{"compound": "CaLu2O4", "space_group": "Pnma", "method": "DFT-r2SCAN", "thermal pressure at 300 K (a) [MPa/K]": 4.4, "thermal pressure at 300 K (b) [MPa/K]": 4.6, "thermal pressure at 300 K (c) [MPa/K]": 3.4}
{"compound": "SrZnO2", "space_group": "Pnma", "method": "DFT-r2SCAN", "thermal pressure at 300 K (a) [MPa/K]": 2.8, "thermal pressure at 300 K (b) [MPa/K]": 3.8, "thermal pressure at 300 K (c) [MPa/K]": 4.0}
{"compound": "Ag2HgGeS4", "space_group": "I-42m", "method": "DFT-r2SCAN", "thermal pressure at 300 K (a) [MPa/K]": 0.84, "thermal pressure at 300 K (b) [MPa/K]": 0.84, "thermal pressure at 300 K (c) [MPa/K]": 0.94}
{"compound": "BeCN2", "space_group": "I-42d", "method": "DFT-r2SCAN", "thermal pressure at 300 K (a) [MPa/K]": 1.5, "thermal pressure at 300 K (b) [MPa/K]": 1.5, "thermal pressure at 300 K (c) [MPa/K]": 0.79}